DFT results

Within PET-OMat-S+D3(BJ) (machine-learned potential), Zr2Sn2S5Se3 in P3m1, trigonal is found to have an elastic constant C44 of 8.12 GPa and a Poisson's ratio from the Hill-averaged bulk and shear moduli of 0.277. Within HSE06, Li4C3 in C2/m is found to have a calculated Eg (direct) of 2.89 eV. Within r2SCAN, at 300 K with vibrations, intermetallic UCoNi in Imma, orthorhombic is found to have a vibrationally corrected r²SCAN volume at 300 K of 14.27 Å³ per atom. fcc Au (100)/tetragonal GeO2 (100) was studied in r2SCAN+rVV10 with HSE06 band edges (remark: this method failed a lab check: a barrier's change between two metals on one substrate), where its n-SBH equals -0.220 eV and its p-SBH equals 3.97 eV.